{"formula": "Bi2NiTiO6", "sg": "#14", "xc": "r²SCAN+U", "Ni NQCC (absolute value) [MHz]": 3.59, "highest zero-field quadrupole resonance frequency of the Ni nuclei [MHz]": 1.83, "principal EFG component Vzz at the Ti site [×10²¹ V/m²]": 0.51, "EFG asymmetry parameter η at the Ti site": 0.66, "Ti NQCC (absolute value) [MHz]": 3.03, "highest zero-field quadrupole resonance frequency of the Ti nuclei [MHz]": 0.620}
{"formula": "BaCaGe", "sg": "#129", "xc": "DFT (r2SCAN)", "Ca NQCC (absolute value) [MHz]": 0.859, "highest zero-field quadrupole resonance frequency of the Ca nuclei [MHz]": 0.184, "principal EFG component Vzz at the Ge site [×10²¹ V/m²]": 1.03, "EFG asymmetry parameter η at the Ge site": 0.00, "Ge NQCC (absolute value) [MHz]": 4.89, "highest zero-field quadrupole resonance frequency of the Ge nuclei [MHz]": 0.814}
{"formula": "Ba2SrGa2", "sg": "P-3m1", "xc": "DFT (r2SCAN)", "Sr NQCC (absolute value) [MHz]": 54.6, "highest zero-field quadrupole resonance frequency of the Sr nuclei [MHz]": 9.10}
{"formula": "Ba2BiSb2", "sg": "#71", "xc": "r²SCAN+rVV10", "Bi NQCC (absolute value) [MHz]": 1296, "highest zero-field quadrupole resonance frequency of the Bi nuclei [MHz]": 214, "principal EFG component Vzz at the Sb site [×10²¹ V/m²]": 35.9, "EFG asymmetry parameter η at the Sb site": 0.95, "Sb NQCC (absolute value) [MHz]": 471, "highest zero-field quadrupole resonance frequency of the Sb nuclei [MHz]": 126}
{"formula": "Ba3SrAs3", "sg": "#198", "xc": "r²SCAN+rVV10", "As NQCC (absolute value) [MHz]": 22.2, "highest zero-field quadrupole resonance frequency of the As nuclei [MHz]": 12.3}
{"formula": "ScBC", "sg": "#71", "xc": "DFT (r2SCAN)", "B NQCC (absolute value) [MHz]": 0.408, "highest zero-field quadrupole resonance frequency of the B nuclei [MHz]": 0.207, "principal EFG component Vzz at the C site [×10²¹ V/m²]": 1.30, "EFG asymmetry parameter η at the C site": 0.01}
{"formula": "La2Ir4GaSi3", "sg": "P-4m2", "xc": "DFT (r2SCAN)", "Ga NQCC (absolute value) [MHz]": 10.1, "highest zero-field quadrupole resonance frequency of the Ga nuclei [MHz]": 5.04}
{"formula": "GdCuGe", "sg": "P63/mmc", "xc": "DFT (r2SCAN)", "Cu NQCC (absolute value) [MHz]": 39.8, "highest zero-field quadrupole resonance frequency of the Cu nuclei [MHz]": 19.9, "principal EFG component Vzz at the Ge site [×10²¹ V/m²]": -0.41, "EFG asymmetry parameter η at the Ge site": 0.00, "Ge NQCC (absolute value) [MHz]": 1.93, "highest zero-field quadrupole resonance frequency of the Ge nuclei [MHz]": 0.321}
{"formula": "RbKYb2P2", "sg": "#99", "xc": "r²SCAN+rVV10", "K NQCC (absolute value) [MHz]": 1.80, "highest zero-field quadrupole resonance frequency of the K nuclei [MHz]": 0.902}
{"formula": "TaNb2VN", "sg": "#123", "xc": "DFT (r2SCAN)", "V NQCC (absolute value) [MHz]": 14.4, "highest zero-field quadrupole resonance frequency of the V nuclei [MHz]": 3.09, "principal EFG component Vzz at the N site [×10²¹ V/m²]": -3.65, "EFG asymmetry parameter η at the N site": 0.00, "N NQCC (absolute value) [MHz]": 1.81, "highest zero-field quadrupole resonance frequency of the N nuclei [MHz]": 1.35}
{"formula": "AcCoTcO6", "sg": "#149", "xc": "r²SCAN+U", "O NQCC (absolute value) [MHz]": 2.19, "highest zero-field quadrupole resonance frequency of the O nuclei [MHz]": 0.640}
{"formula": "C15H11F2NO", "sg": "#2", "xc": "r²SCAN+rVV10", "N NQCC (absolute value) [MHz]": 4.23, "highest zero-field quadrupole resonance frequency of the N nuclei [MHz]": 3.45}
{"formula": "C20H12ClFO2S", "sg": "P-1", "xc": "r²SCAN+rVV10", "Cl NQCC (absolute value) [MHz]": 68.9, "highest zero-field quadrupole resonance frequency of the Cl nuclei [MHz]": 34.5, "principal EFG component Vzz at the F site [×10²¹ V/m²]": 27.1, "EFG asymmetry parameter η at the F site": 0.20}
{"formula": "LiAg2VS4", "sg": "#121", "xc": "DFT (r2SCAN)", "S NQCC (absolute value) [MHz]": 5.08, "highest zero-field quadrupole resonance frequency of the S nuclei [MHz]": 2.54}
{"formula": "LiMoO2", "sg": "C2/m", "xc": "r²SCAN+U", "Mo NQCC (absolute value) [MHz]": 0.604, "highest zero-field quadrupole resonance frequency of the Mo nuclei [MHz]": 0.168, "principal EFG component Vzz at the O site [×10²¹ V/m²]": -1.12, "EFG asymmetry parameter η at the O site": 0.49, "O NQCC (absolute value) [MHz]": 0.693, "highest zero-field quadrupole resonance frequency of the O nuclei [MHz]": 0.199}
{"formula": "W2RhB2", "sg": "Immm", "xc": "DFT (r2SCAN)", "B NQCC (absolute value) [MHz]": 0.442, "highest zero-field quadrupole resonance frequency of the B nuclei [MHz]": 0.226}
{"formula": "Sr2Re6S11", "sg": "#167", "xc": "DFT (r2SCAN)", "Re NQCC (absolute value) [MHz]": 450, "highest zero-field quadrupole resonance frequency of the Re nuclei [MHz]": 129}
{"formula": "Ni14PdCu", "sg": "#38", "xc": "DFT (r2SCAN)", "Cu NQCC (absolute value) [MHz]": 7.37, "highest zero-field quadrupole resonance frequency of the Cu nuclei [MHz]": 3.73}
{"formula": "C2H8BrN", "sg": "#15", "xc": "r²SCAN+rVV10", "Br NQCC (absolute value) [MHz]": 33.9, "highest zero-field quadrupole resonance frequency of the Br nuclei [MHz]": 17.1}
{"formula": "Na4Sc3AlTe8", "sg": "#166", "xc": "r²SCAN+rVV10", "Al NQCC (absolute value) [MHz]": 1.31, "highest zero-field quadrupole resonance frequency of the Al nuclei [MHz]": 0.392}
{"formula": "Cs2LiRhI6", "sg": "#164", "xc": "r²SCAN+rVV10", "I NQCC (absolute value) [MHz]": 934, "highest zero-field quadrupole resonance frequency of the I nuclei [MHz]": 279}
{"formula": "SrPdCuSb2", "sg": "#129", "xc": "DFT (r2SCAN)", "Pd NQCC (absolute value) [MHz]": 23.2, "highest zero-field quadrupole resonance frequency of the Pd nuclei [MHz]": 6.95, "principal EFG component Vzz at the Cu site [×10²¹ V/m²]": -0.88, "EFG asymmetry parameter η at the Cu site": 0.00, "Cu NQCC (absolute value) [MHz]": 4.66, "highest zero-field quadrupole resonance frequency of the Cu nuclei [MHz]": 2.33}
{"formula": "Rb2LiCuH4", "sg": "Fddd", "xc": "DFT (r2SCAN)", "Li NQCC (absolute value) [MHz]": 0.251, "highest zero-field quadrupole resonance frequency of the Li nuclei [MHz]": 0.126, "principal EFG component Vzz at the Cu site [×10²¹ V/m²]": -1.45, "EFG asymmetry parameter η at the Cu site": 0.26, "Cu NQCC (absolute value) [MHz]": 7.72, "highest zero-field quadrupole resonance frequency of the Cu nuclei [MHz]": 3.90}
{"formula": "SrMg6Cu2", "sg": "#123", "xc": "DFT (r2SCAN)", "Cu NQCC (absolute value) [MHz]": 9.48, "highest zero-field quadrupole resonance frequency of the Cu nuclei [MHz]": 4.74}
{"formula": "C16H17NO3S", "sg": "P-1", "xc": "r²SCAN+rVV10", "S NQCC (absolute value) [MHz]": 30.5, "highest zero-field quadrupole resonance frequency of the S nuclei [MHz]": 17.2}
{"formula": "Sr2MnPd4As3", "sg": "#115", "xc": "DFT (r2SCAN)", "Mn NQCC (absolute value) [MHz]": 20.6, "highest zero-field quadrupole resonance frequency of the Mn nuclei [MHz]": 6.18}
{"formula": "C12H13ClN2O", "sg": "#31", "xc": "r²SCAN+rVV10", "Cl NQCC (absolute value) [MHz]": 6.67, "highest zero-field quadrupole resonance frequency of the Cl nuclei [MHz]": 3.35}
{"formula": "Mg5Zn4Al4", "sg": "#87", "xc": "DFT (r2SCAN)", "Al NQCC (absolute value) [MHz]": 3.10, "highest zero-field quadrupole resonance frequency of the Al nuclei [MHz]": 0.912}
{"formula": "CuGeTeO6", "sg": "#15", "xc": "r²SCAN+U", "Ge NQCC (absolute value) [MHz]": 24.5, "highest zero-field quadrupole resonance frequency of the Ge nuclei [MHz]": 3.97, "principal EFG component Vzz at the Te site [×10²¹ V/m²]": 8.45, "EFG asymmetry parameter η at the Te site": 0.37}
{"formula": "La2Ni3RuSi4", "sg": "#115", "xc": "DFT (r2SCAN)", "Ru NQCC (absolute value) [MHz]": 8.62, "highest zero-field quadrupole resonance frequency of the Ru nuclei [MHz]": 2.58}
{"formula": "RbKMnS3", "sg": "#2", "xc": "r²SCAN+rVV10", "K NQCC (absolute value) [MHz]": 1.73, "highest zero-field quadrupole resonance frequency of the K nuclei [MHz]": 0.991, "principal EFG component Vzz at the Mn site [×10²¹ V/m²]": -3.14, "EFG asymmetry parameter η at the Mn site": 0.18, "Mn NQCC (absolute value) [MHz]": 25.1, "highest zero-field quadrupole resonance frequency of the Mn nuclei [MHz]": 7.47}
{"formula": "MgGa2V3O8", "sg": "#12", "xc": "r²SCAN+U", "Ga NQCC (absolute value) [MHz]": 3.17, "highest zero-field quadrupole resonance frequency of the Ga nuclei [MHz]": 1.81}